Computed values

W2IrRh in P4/mmm / GGA-PBEsol / volume of the unit cell (4 atoms) 58.38 Å³ / volume per atom 14.59 Å³
WPdGe in P-62m, hexagonal / GGA-PBE / volume of the unit cell 138.8 Å³ / number of atoms in the cell 9